Simulation summary

1. Sr7PdGa16Te16Se16 (space group P2): HSEsol net magnetization 0.00 Bohr magnetons per atom
2. CsLiAmO3 (space group Cmcm, No. 63): r2SCAN meta-GGA net magnetization 0.83 Bohr magnetons per atom